Calculated properties

tetragonal Mg$_{2}$FeRh$_{4}$Sn (space group #123) | r2SCAN meta-GGA | energy above hull 24 meV/atom | cohesive energy 4.67 eV/atom | states at Fermi level 0.21 per eV per atom | unenhanced Sommerfeld coefficient 4.00 mJ/(mol K²) | density 8.97 g/cm³ | formation energy with spin-orbit coupling -0.530 eV/atom
orthorhombic La$_{3}$CoZn$_{2}$ (space group #62) | r2SCAN meta-GGA | energy above hull 77 meV/atom | cohesive energy 3.41 eV/atom | states at Fermi level 0.90 per eV per atom | unenhanced Sommerfeld coefficient 12.72 mJ/(mol K²) | density 6.46 g/cm³
orthorhombic Ba$_{6}$PtAu$_{5}$ (space group #65) | r2SCAN meta-GGA | energy above hull 32 meV/atom | cohesive energy 3.69 eV/atom | states at Fermi level 0.75 per eV per atom | unenhanced Sommerfeld coefficient 21.2 mJ/(mol K²) | density 8.95 g/cm³ | formation energy with spin-orbit coupling -0.753 eV/atom
tetragonal LaRhIrSi$_{2}$ (space group #119) | r2SCAN meta-GGA | energy above hull 0.0 meV/atom | cohesive energy 6.30 eV/atom | states at Fermi level 0.37 per eV per atom | unenhanced Sommerfeld coefficient 4.40 mJ/(mol K²) | density 9.23 g/cm³ | formation energy with spin-orbit coupling -1.128 eV/atom
monoclinic CaRhO$_{3}$ (space group #11) | r2SCAN meta-GGA | energy above hull 0.0 meV/atom | cohesive energy 5.13 eV/atom | states at Fermi level 0.20 per eV per atom | unenhanced Sommerfeld coefficient 2.40 mJ/(mol K²) | density 5.69 g/cm³
monoclinic K$_{3}$HgO (space group #11) | r2SCAN+rVV10 | energy above hull 43 meV/atom | cohesive energy 2.05 eV/atom | states at Fermi level 0.14 per eV per atom | unenhanced Sommerfeld coefficient 1.65 mJ/(mol K²) | density 3.94 g/cm³ | formation energy with spin-orbit coupling -0.788 eV/atom
trigonal Rh$_{7}$Ir$_{2}$ (space group #162) | r2SCAN meta-GGA | energy above hull 3 meV/atom | cohesive energy 5.83 eV/atom | states at Fermi level 1.09 per eV per atom | unenhanced Sommerfeld coefficient 23.13 mJ/(mol K²) | density 14.75 g/cm³ | formation energy with spin-orbit coupling -0.024 eV/atom
Ca2FeO4 (space group Cmce) | r2SCAN+U | energy above hull 1 meV/atom | states at Fermi level 0.07 per eV per atom | unenhanced Sommerfeld coefficient 1.12 mJ/(mol K²) | density 3.98 g/cm³